First-principles data

- CaHfSb₂ (space group R3̄m, #166): r2SCAN+rVV10 formation energy relative to the convex hull 0.0 meV per atom, E_coh 4.53 eV/atom, DOS at the Fermi level 0.18 per eV per atom, bare Sommerfeld coefficient 1.68 mJ/(mol K²), ρ 6.95 g/cm^3, formation energy E_f calculated with spin–orbit coupling (SOC) -0.915 eV/atom
- Ta₂Ru₅B₂As (space group P4/mbm, #127): r²SCAN formation energy relative to the convex hull 0.0 meV per atom, E_coh 6.80 eV/atom, DOS at the Fermi level 0.28 per eV per atom, bare Sommerfeld coefficient 6.6 mJ/(mol K²), ρ 12.59 g/cm^3, formation energy E_f calculated with spin–orbit coupling (SOC) -0.536 eV/atom